Simulation summary

r²SCAN+rVV10 predicts that C₈H₁₂N₂O₄ in P1̄, #2 has a distance to the convex hull of 180 meV/atom, an E_coh of 4.66 eV/atom and a D_calc of 1.45 g cm⁻³.
r²SCAN+rVV10 gives C₁₂H₁₂ClN₃O₅ in P1̄, #2 a distance to the convex hull of 390 meV/atom, an E_coh of 4.78 eV/atom and a D_calc of 1.62 g cm⁻³.
r2SCAN predicts that Y6Ge3S14 in P3 has a distance to the convex hull of 27 meV/atom, an E_coh of 5.05 eV/atom and a D_calc of 4.04 g cm⁻³.
r2SCAN predicts that CsHgCdF₆ in C2/m, #12 has a distance to the convex hull of 42 meV/atom, an E_coh of 2.91 eV/atom, a D_calc of 5.56 g cm⁻³ and a ΔHf (incl. SOC) of -2.079 eV/atom.
r²SCAN+U gives MnPaSbO6 in P-31c a distance to the convex hull of 177 meV/atom, a D_calc of 7.01 g cm⁻³ and a ΔHf (incl. SOC) of -2.510 eV/atom.
r2SCAN gives alpha-PbF2 in Pnma a distance to the convex hull of 0.0 meV/atom, an E_coh of 4.08 eV/atom, a D_calc of 8.50 g cm⁻³ and a ΔHf (incl. SOC) of -2.431 eV/atom. Experimentally, PbF2 (Pnma) has a cohesive energy of 244.2 kcal/mol, or 3.53 eV per atom (PbCl2 type), a density of 8.37 g/cm³ (α, PbCl2 type, X-ray) and a formation enthalpy of -676.97 kJ/mol, or -2.3388 eV/atom (alpha, 298.15 K).
r²SCAN+rVV10 gives TiSnO₃ in P2₁/m, #11 a distance to the convex hull of 68 meV/atom, an E_coh of 5.93 eV/atom, a D_calc of 5.08 g cm⁻³ and a ΔHf (incl. SOC) of -2.541 eV/atom.
r2SCAN gives thiospinel Co₂MnS₄ a distance to the convex hull of 11 meV/atom, an E_coh of 4.18 eV/atom and a D_calc of 4.46 g cm⁻³.
r²SCAN+rVV10 gives BaTiS3 in P21/m a distance to the convex hull of 37 meV/atom, an E_coh of 5.22 eV/atom and a D_calc of 3.86 g cm⁻³.
r2SCAN predicts that PbTa2V2O11 in R-3m has a distance to the convex hull of 12 meV/atom, an E_coh of 6.37 eV/atom, a D_calc of 5.83 g cm⁻³ and a ΔHf (incl. SOC) of -2.637 eV/atom.
r²SCAN+U gives Rb₃Mn₂F₇ in I4/mmm, #139 a distance to the convex hull of 0.0 meV/atom and a D_calc of 4.13 g cm⁻³.
r²SCAN+U predicts that BaNpCl₆ in R3̄, #148 has a distance to the convex hull of 2 meV/atom and a D_calc of 3.64 g cm⁻³.
r2SCAN predicts that ditin(II) oxide sulfate (Sn₂O(SO₄)) in P4̄2₁c, #114 has a distance to the convex hull of 164 meV/atom, an E_coh of 4.41 eV/atom, a D_calc of 4.29 g cm⁻³ and a ΔHf (incl. SOC) of -1.446 eV/atom. When it is measured, the density is 4.35 g/cm³ (calculated from X-ray cell).
r2SCAN predicts that La(SH)S in P2₁/m, #11 has a distance to the convex hull of 6 meV/atom, an E_coh of 4.69 eV/atom and a D_calc of 3.78 g cm⁻³.
r²SCAN+U predicts that Li4MnV3(PO4)4 in Pm has a distance to the convex hull of 10 meV/atom and a D_calc of 3.47 g cm⁻³.
r2SCAN predicts that RhPSe in Pbca, #61 has a distance to the convex hull of 5 meV/atom, an E_coh of 4.54 eV/atom and a D_calc of 7.00 g cm⁻³. In experiments on RhPSe (pyrite-type derivative), the density is 7.26 g/cm³ (298 K, ordered, X-ray density).
r2SCAN gives CuHgPuO₅ in C2/c, #15 a distance to the convex hull of 109 meV/atom, an E_coh of 4.26 eV/atom, a D_calc of 8.11 g cm⁻³ and a ΔHf (incl. SOC) of -1.588 eV/atom.
r2SCAN predicts that Cs₂Rb₂IrO₄ in C2/m, #12 has a distance to the convex hull of 0.0 meV/atom, an E_coh of 3.71 eV/atom, a D_calc of 5.58 g cm⁻³ and a ΔHf (incl. SOC) of -1.347 eV/atom.
r²SCAN+U gives dititanium trisulfate (Ti₂(SO₄)₃) in P1̄, #2 a distance to the convex hull of 9 meV/atom and a D_calc of 2.74 g cm⁻³. Experiment gives Ti2(SO4)3 (R-3) a density of 2.8 g/cm³.
r2SCAN gives Ag3PO4 in R3c a distance to the convex hull of 10 meV/atom, an E_coh of 4.14 eV/atom and a D_calc of 6.36 g cm⁻³. Experimentally, Ag3PO4 (P-43n) has a density of 6.37 g/cm³.
r²SCAN+U gives Mg₂NiTa₂O₈ in C2/c, #15 a distance to the convex hull of 28 meV/atom, a D_calc of 6.96 g cm⁻³ and a ΔHf (incl. SOC) of -2.881 eV/atom.
r2SCAN gives NbSbO₄ in Pnna, #52 a distance to the convex hull of 0.0 meV/atom, an E_coh of 5.69 eV/atom, a D_calc of 5.58 g cm⁻³ and a ΔHf (incl. SOC) of -2.294 eV/atom. In the lab, NbSbO4 (stibiocolumbite, Pna21) shows a density of 5.68 g/cm³.
r2SCAN gives EuMg₃SiN₄ in I4₁/a, #88 a distance to the convex hull of 0.0 meV/atom, an E_coh of 4.64 eV/atom and a D_calc of 4.59 g cm⁻³.
r2SCAN predicts that orthorhombic perovskite bismuth indate in Pna2₁, #33 has a distance to the convex hull of 29 meV/atom, an E_coh of 4.18 eV/atom, a D_calc of 8.73 g cm⁻³ and a ΔHf (incl. SOC) of -1.447 eV/atom.